DFT results

C$_2$O$_6$PbSr (space group Cm) by HSE06 → theoretical VBM–CBM gap 5.40 eV
wurtzite boron phosphide by r²SCAN+D3(BJ) → theoretical VBM–CBM gap 1.15 eV; vs expt.: BP (zinc blende, F-43m): band gap 2.0 eV